Computed values

Calculations on Cu2 Sn1 Y1 in Fm-3m with PET-MAD-S 1.6 (machine-learned potential) yield a cell volume V (16 atoms) of 287.9 Å³ and a volume per atom of 18.00 Å³.

Calculations on Au1 Ni2 in Immm with DFT (PBEsol) yield a cell volume V (6 atoms) of 75.73 Å³.

Calculations on Al1 Ga4 In1 Sb6 in P3m1 with r2SCAN meta-GGA yield a cell volume V (12 atoms) of 360.2 Å³.

With SevenNet-l3i5 (machine-learned potential), we obtain for Ge3 Si3 Sn2 in Amm2 a cell volume V of 401.7 Å³ and a number of formula units Z of 2.

Calculations on Br4 Ni1 Rb1 Tl1 in P21/m with r2SCAN+U+rVV10 yield a cell volume V (14 atoms) of 454.7 Å³.

With r2SCAN+rVV10, we obtain for InSn3Se4 in P4/mmm a cell volume V (Z = 1) of 210.7 Å³ and a volume per atom of 26.34 Å³.

Calculations on Al3 Ru2 in Fmmm with DFT (PBEsol) yield a cell volume V of 270.3 Å³ and a number of atoms in the cell of 20.

With DFT-LDA, we obtain for GaTe (gallium(II) telluride) in P63/mmc a cell volume V of 116.4 Å³, a number of atoms in the cell of 4 and a volume per atom of 29.11 Å³.

Calculations on Al3 Ga1 O6 in Cm with r2SCAN meta-GGA yield a cell volume V (20 atoms) of 192.2 Å³.

With DFT-LDA, we obtain for MgCu4Sn in F-43m a cell volume V (24 atoms) of 327.2 Å³.

Calculations on ilmenite-type manganese metastannate in R-3 with DFT (PBE) yield a cell volume V (hexagonal axes) of 372.6 Å³, a number of atoms in the cell of 30 and a volume per atom of 12.42 Å³.

Calculations on FeB-type YNi with DFT (PBEsol) yield a cell volume V of 154.5 Å³ and a number of atoms in the cell of 8.

Calculations on Ba1 Cu1 F2 O2 Sr1 in Cmcm with r2SCAN+rVV10 yield a cell volume V (28 atoms) of 430.6 Å³ and a volume per atom of 15.38 Å³.

With r2SCAN+rVV10, we obtain for AgTe2 in Pa-3 a cell volume V (Z = 4) of 337.1 Å³.

Calculations on LaIr2As2 in P4/nmm with r2SCAN+rVV10 yield a cell volume V (Z = 2) of 184.9 Å³.

Calculations on Al1 C1 O1 Sc1 in R-3m with r2SCAN meta-GGA yield a cell volume V (hexagonal axes, Z = 6) of 278.4 Å³.

With r2SCAN meta-GGA, we obtain for O7 S3 Si2 Sm4 in I41/amd a cell volume V of 1957 Å³ and a number of atoms in the cell of 128.

Calculations on Ga1 Ta3 in Pm-3n with r2SCAN meta-GGA yield a cell volume V (8 atoms) of 137.4 Å³ and a volume per atom of 17.18 Å³.

Calculations on Ti4Nb3Al9 in P4/mmm with r2SCAN meta-GGA yield a cell volume V of 258.7 Å³ and a number of atoms in the cell of 16.

With MACE-MPA-0 (machine-learned potential), we obtain for rutile chromium(IV) oxide in P42/mnm a cell volume V (6 atoms) of 60.43 Å³.

With PET-OMAD-S (machine-learned potential), we obtain for ScNbO4 in I41/amd a cell volume V (Z = 4) of 308.8 Å³.

With PET-OMat-S (machine-learned potential), we obtain for CuAl6Sb2 in P-62m a cell volume V of 177.1 Å³ and a number of formula units Z of 1.

With DFT (PBEsol), we obtain for Ag1 Al1 Cu1 Ga1 Te4 in I-4 a cell volume V (16 atoms) of 452.7 Å³.

Calculations on SnB4O7 (tin(II) tetraborate) in P2/c with r2SCAN meta-GGA yield a cell volume V (48 atoms) of 610.1 Å³.